Simulation summary

WS3 (tungsten trisulfide) in Pm-3m by GGA-PBE → unit cell volume 102.6 Å³, number of formula units Z 1
MoS4Te2W2 in Cm by r²SCAN+D3(BJ) → unit-cell volume 366.9 Å³, number of formula units Z 2
CsBiCo2Cl8 in R-3 by r²SCAN+U+rVV10 → cell volume (hexagonal axes, Z = 3) 992.2 Å³
ZrTaN (zirconium tantalum nitride) in P3m1 by r²SCAN → unit cell volume (3 atoms) 43.95 Å³
La4Nb3O15TiV in C2/m by r²SCAN → unit-cell volume (Z = 4) 1260 Å³
As2Ca4CdMgP2 in Cm by HSE06 → volume of the conventional unit cell 494.4 Å³, number of formula units Z 2
Ge9Si2Sn2 in P222_1 by HSEsol → unit cell volume 623.0 Å³, number of formula units Z 2, volume per atom 23.96 Å³
KBiFe2O5 (potassium bismuth iron oxide) in Cmc2_1 by HSE06+D3 → cell volume V (36 atoms) 520.2 Å³, volume per atom 14.45 Å³
Zr-Rh-Sn compound Zr6RhSn in Pm-3 by SG4 → volume of the unit cell (8 atoms) 163.1 Å³
HfN4NbTiW in P2/m by GGA-PBEsol → unit cell volume (8 atoms) 82.30 Å³
BaAgO2 (barium silver oxide) in P4/mmm by r²SCANh → unit-cell volume (4 atoms) 66.56 Å³, volume per atom 16.64 Å³
MgSbSe3 in R-3 by r²SCAN+D4 → volume of the conventional unit cell (hexagonal axes, 30 atoms) 804.2 Å³
chalcopyrite magnesium silicon arsenide by rMS-RPBEl → unit-cell volume (Z = 4) 384.4 Å³
TaRhCu4 in F-43m by PET-OMat-S (machine-learned potential) → volume of the unit cell 309.9 Å³, number of formula units Z 4, volume per atom 12.91 Å³
Zr-Co compound ZrCo3 in Pm-3m by r²SCAN → unit cell volume (Z = 1) 51.61 Å³, volume per atom 12.90 Å³
PbCdSnTe3 (lead cadmium tin telluride) in Imm2 by r²SCAN → conventional cell volume 381.8 Å³, number of atoms in the cell 12